Boltzmann equation in r2SCAN predicts that Al2AuRbTe4 [C2/c, monoclinic] (temperature: 300) has a mean fractional phonon linewidth ⟨Γ/ω⟩ at T = 300 K from r²SCAN of 4.6 % and a relative coherence contribution to the lattice thermal conductivity at 300 K (r2SCAN) of 54 %.

Boltzmann equation in r2SCAN gives silver dimolybdate (Ag2Mo2O7) [P-1, triclinic] a mean fractional phonon linewidth ⟨Γ/ω⟩ at T = 300 K from r²SCAN of 11.0 %.

Boltzmann equation in r2SCAN gives In2PO4F [Pna2_1, orthorhombic] (temperature: 300) a mean fractional phonon linewidth ⟨Γ/ω⟩ at T = 300 K from r²SCAN of 13.3 %.